DFT (r2SCAN) gives MnIr6In5 [Cmmm] a distance to the convex hull of 77 meV atom⁻¹, an energy of cohesion of 5.02 eV per atom, a density of states at the Fermi level of 0.19 per eV per atom, a band value of the electronic specific heat coefficient of 5.5 mJ/(mol K²), a calculated density of 15.1 g/cm^3 and an E_form (SOC) of -0.163 eV per atom. PBEsol+DMFT predicts that a Ti2Pd2Sn(10-11) slab [R-3m] (11.1 Å film) has an electronic heat capacity coefficient of 29.015 mJ/(mol K²).